When Ga5Al3Se5S3 (space group P3m1) is calculated with rev-vdW-DF2, the volume of the conventional unit cell is 380.1 Å³ and the number of formula units Z is 1.
When SnSe2O6 (space group P2_1/c, #14) is calculated with DFT-r2SCAN, the unit-cell volume (18 atoms) is 270.6 Å³ and the volume per atom is 15.03 Å³.
We ran r2SCAN+U on MnVF7 (space group C2/m) and found that its unit cell volume is 508.3 Å³, its number of atoms in the cell is 36 and its volume per atom is 14.12 Å³.
When SrCaBr2 (space group R-3m) is calculated with DFT-PBEsol, the unit cell volume (hexagonal axes) is 454.4 Å³ and the number of formula units Z is 3.
When AgMnAsS3 (space group P4_322, #95) is calculated with DFT-r2SCAN, the volume of the conventional unit cell is 951.4 Å³, the number of formula units Z is 8 and the volume per atom is 19.82 Å³.
We ran DFT-PBE on Li2Ni6B (space group Fm-3m, #225) and found that its volume of the conventional unit cell (Z = 4) is 390.6 Å³.
When Zr2O (space group P-3m1) is calculated with DFT (LDA), the unit cell volume is 46.13 Å³ and the number of formula units Z is 1.
When HfSi2C3 (space group P3m1, #156) is calculated with MS0, the cell volume (Z = 1) is 72.70 Å³.